At the r2SCAN level, GaLaMgSc (space group F-43m, cubic) shows a states at the Fermi level per eV per atom of its element (La 5d) of 0.88, a states at the Fermi level per eV per atom of its element (La 4f) of 0.12, a states at the Fermi level per eV per atom of its element (Sc 3d) of 1.30, a states at the Fermi level per eV per atom of its element (Ga 4s) of 0.026 and a states at the Fermi level per eV per atom of its element (Ga 4p) of 0.093.

At the r2SCAN with HSE06 band edges level, a Te atom occupying a Sb lattice site (Te_Sb) in sarabauite (CaO10S6Sb10) (8f site at (0.23, 0.41, 0.13), most favorable growth conditions for the defect) (remark: The perfect crystal gains by a distortion that a defect or a carrier set off in another calculation, so it is probably unstable at 0 K, and these numbers are for the undistorted form) shows a formation energy with Fermi level in mid gap of 0.89 eV.

According to r2SCAN+rVV10, C3Hf2Nb (space group P-3m1, trigonal) has a density of states within about 0.4 eV of the Fermi level of 0.234 states/eV per atom.

At the HSE06 level, BNaO2 (space group I-42d, tetragonal) (cell parameters taken from AgBO2) shows a calculated smallest direct gap of 7.451 eV.

At the r2SCAN level, CuKO2 (space group Cmcm, orthorhombic) shows a mean phonon frequency (K) of 136 cm-1, a mean phonon frequency (Cu) of 283 cm-1 and a mean phonon frequency (O) of 430 cm-1.

At the r2SCAN level, Ga12SnY4 (space group Im-3m, cubic) shows a mean Bader charge (Y) of 1.60 e, a mean Bader charge (Ga) of -0.52 e and a mean Bader charge (Sn) of -0.13 e.

At the r2SCAN+U level, Cu3F12RhTl2 (space group C2/m, monoclinic) shows a site moments (Rh) of -0.58 μB.

According to r2SCAN, Er2Sn4Zr3 (space group P6_3/mcm, hexagonal) (remark: 4f moments left out) has a net moment of 0.00 μB per atom.

According to r2SCAN, Co2Ir (space group Cm) has a states at the Fermi level per eV per atom of its element (Co 3d) of 0.78 and a states at the Fermi level per eV per atom of its element (Ir 5d) of 0.60.

According to r2SCAN+rVV10, C36H38N4O2 (space group C2, monoclinic) has an energy above hull of 158 meV/atom, a cohesive energy of 4.98 eV/atom and a density of 1.30 g/cm³.

According to PBEsol, GaAl2N3 (space group Immm) has a lowest optical phonon at the zone centre (negative if imaginary) of 192.0 cm⁻¹, a mean lattice thermal conductivity at 300 K of 25.37 W/(m K) and a mean lattice thermal conductivity at 300 K with a single isotope of each element of 25.55 W/(m K).

According to vdW-DF3-opt2, AgCd2GaS2Se2 (space group Fmm2, orthorhombic) has an energy of formation of -0.58 eV per atom.

According to r2SCAN+rVV10, I-42d CuGaSe2(110)/P-4m2 AlGaAs2(100) [zincblende (110)] has a work of separation of 1.54 J/m², a shortest distance across of 2.35 Å and an interface dipole of 0.05 eV.

At the r2SCAN+rVV10 with HSE06 band edges level, an As antisite on the In site (As_In) in AsInS4 (space group I-4, tetragonal) shows a unpaired electrons (charge +2) of 0.00, a unpaired electrons (charge +1) of 1, a unpaired electrons (charge 0) of 0.00, a unpaired electrons (charge -1) of 1 and a unpaired electrons (charge -2) of 0.00.

At the r2SCAN+rVV10 level, Br6Fr2Tc (space group Fm-3m, cubic) shows a volume of 34.6 Å³ per atom.

According to r2SCAN, Br3Cd3Sb (space group Pm, monoclinic) has a bulk modulus of 12 GPa.

According to r2SCAN, GePt (space group P6_3/mmc, hexagonal) has a reflectance (450 nm) of 61 %, a reflectance (550 nm) of 58 %, a reflectance (633 nm) of 58 % and a reflectance (650 nm) of 58 %.

At the r2SCAN+rVV10 level, NiSiSe3 (space group C2/m) shows a mean phonon frequency (Ni) of 202 cm-1, a mean phonon frequency (Si) of 363 cm-1 and a mean phonon frequency (Se) of 159 cm-1.

At the r2SCAN level, Ca2Rh3GaSi4 (space group P-4m2) shows a colour CIELAB (L*) of 77, a colour CIELAB (a*) of 9, a colour CIELAB (b*) of 10 and a colour CIELAB (C*) of 13.

At the r2SCAN+rVV10 level, Ba2MnSe5Zr (space group Cmc2_1, orthorhombic) shows a rms displacement at 298 K (Ba, a) of 0.095 Å, a rms displacement at 298 K (Ba, b) of 0.116 Å, a rms displacement at 298 K (Ba, c) of 0.123 Å, a rms displacement at 298 K (Mn, a) of 0.116 Å, a rms displacement at 298 K (Mn, b) of 0.132 Å and a rms displacement at 298 K (Mn, c) of 0.123 Å.

According to r2SCAN with HSE06 band edges, a S atom occupying an O lattice site (S_O) in CaO5Se2 (space group Pbca, orthorhombic) (8c site (0.24, 0.13, 0.77), most favorable growth conditions for this defect) (remark: further charges may be stable) has a formation energy with Fermi level in mid gap of 4.16 eV.

At the r2SCAN level, AuCu2F6 (space group P-1, triclinic) shows a bulk over shear modulus of 4.32, a longitudinal sound speed of 2.57 km/s, a transverse sound speed of 1.08 km/s, a mean sound speed of 1.22 km/s, a Debye temperature of 153 K and a minimum lattice thermal conductivity of 0.46 W/(m K).

According to GFN1-xTB (tight binding), CGe3Sn6 (space group R3m, rhombohedral) has a volume of 25.9 Å³ per atom.

At the r2SCAN+D3(BJ) level, Ag3AsSe4 (space group P-43m, cubic) (-1.6% (111) biaxial strain) shows a density of states within about 0.2 eV of the Fermi level of 0.358 states/eV per atom.

At the r2SCAN level, Mg6PdIn5 (space group Cmmm) shows a unscreened plasma energy of free electrons of 7.13 eV, a least unscreened plasma energy over polarisations of 6.61 eV, a lowest plasmon of 11.95 eV, a plasmonic quality −ε1/ε2 at 633 nm of 0.90, a sunlight absorbed by an opaque piece of 19 % and a daylight through a 10 nm film of 16 %.

At the HSE06 level, AlSTm2 (space group Cmcm, orthorhombic) shows an energy of formation of -1.29 eV per atom.

At the r2SCAN level, EuHO5S (space group P2_1/c, monoclinic) shows a nearest neighbours (H–O) of 0.97 Å, a nearest neighbours (S–O) of 1.46 Å and a nearest neighbours (Eu–O) of 2.34 Å.

According to HSE06, CuKNa4O2Se (space group P4/mmm, tetragonal) has a calculated band gap of 2.81 eV.

According to r2SCAN, FHfO4V (space group C2/m, monoclinic) has a nearest neighbours (V–O) of 1.66 Å, a nearest neighbours (Hf–O) of 2.07 Å and a nearest neighbours (Hf–F) of 2.08 Å.

According to r2SCAN, La3O12Sb5 (space group I-43m, cubic) has a mean electron mass of 4.60 electron masses.

At the r2SCAN level, BrC2N2NiRb (space group I4/mmm, tetragonal) shows a distance to the next valence band of its spin of 0.20 eV.

At the PBEsol level, Hg5Mg2S7 (space group R3m, rhombohedral) (+4.5% shear deformation between [0001] and [1-100]) shows an energy relative to the unstrained cell of 2.202 meV/atom and a shear stress of 0.643 GPa.